Calculated properties

compound  symmetry  method  volume of the conventional unit cell (Z = 2) [Å³]  volume per atom [Å³]
Tl₂Cd₂UO₆  C2/m  DFT-r2SCAN  383.9  17.45